Computed values

1. monoclinic BeK2O2 (P2_1/c): r2SCAN isochoric heat capacity (50 K) 27.0 J/(mol K), isochoric heat capacity (100 K) 57.5 J/(mol K), isochoric heat capacity (200 K) 83.0 J/(mol K), isochoric heat capacity (298 K) 96.5 J/(mol K), isochoric heat capacity (600 K) 114.0 J/(mol K), isochoric heat capacity (1000 K) 120.5 J/(mol K)
2. CdCl2-type nickel diiodide (NiI2) (R-3m): r²SCAN+U+rVV10 isochoric heat capacity (50 K) 36.6 J/(mol K), isochoric heat capacity (100 K) 60.0 J/(mol K), isochoric heat capacity (200 K) 70.5 J/(mol K), isochoric heat capacity (298 K) 72.9 J/(mol K), isochoric heat capacity (600 K) 74.4 J/(mol K), isochoric heat capacity (1000 K) 74.7 J/(mol K); vs experiment: heat capacity = 77.4 J/(mol K) (298.15 K)
3. Pb2Ti3O8 (C2/m): r²SCAN+rVV10 isochoric heat capacity (50 K) 56 J/(mol K), isochoric heat capacity (100 K) 113 J/(mol K), isochoric heat capacity (200 K) 204 J/(mol K), isochoric heat capacity (298 K) 255 J/(mol K), isochoric heat capacity (600 K) 303 J/(mol K), isochoric heat capacity (1000 K) 316 J/(mol K)
4. rhombohedral F6GaMo (R-3): r²SCAN+U isochoric heat capacity (50 K) 25.6 J/(mol K), isochoric heat capacity (100 K) 74.4 J/(mol K), isochoric heat capacity (200 K) 135.2 J/(mol K), isochoric heat capacity (298 K) 163.2 J/(mol K), isochoric heat capacity (600 K) 188.8 J/(mol K), isochoric heat capacity (1000 K) 195.2 J/(mol K)
5. monoclinic FeO8V3 (Cm): r²SCAN+U isochoric heat capacity (50 K) 20 J/(mol K), isochoric heat capacity (100 K) 77 J/(mol K), isochoric heat capacity (200 K) 170 J/(mol K), isochoric heat capacity (298 K) 220 J/(mol K), isochoric heat capacity (600 K) 274 J/(mol K), isochoric heat capacity (1000 K) 289 J/(mol K)
6. tetragonal Al2AsCuSe2 (I-4m2): r2SCAN isochoric heat capacity (50 K) 40.2 J/(mol K), isochoric heat capacity (100 K) 82.2 J/(mol K), isochoric heat capacity (200 K) 121.8 J/(mol K), isochoric heat capacity (298 K) 135.6 J/(mol K), isochoric heat capacity (600 K) 145.8 J/(mol K), isochoric heat capacity (1000 K) 148.2 J/(mol K)
7. orthorhombic As2F16MgXe2 (Pbam): r²SCAN+rVV10 isochoric heat capacity (50 K) 124 J/(mol K), isochoric heat capacity (100 K) 218 J/(mol K), isochoric heat capacity (200 K) 346 J/(mol K), isochoric heat capacity (298 K) 418 J/(mol K), isochoric heat capacity (600 K) 491 J/(mol K), isochoric heat capacity (1000 K) 510 J/(mol K)
8. trigonal MgP2Zn2 (P-3m1): r2SCAN isochoric heat capacity (50 K) 30.5 J/(mol K), isochoric heat capacity (100 K) 70.0 J/(mol K), isochoric heat capacity (200 K) 104.5 J/(mol K), isochoric heat capacity (298 K) 114.5 J/(mol K), isochoric heat capacity (600 K) 122.0 J/(mol K), isochoric heat capacity (1000 K) 124.0 J/(mol K)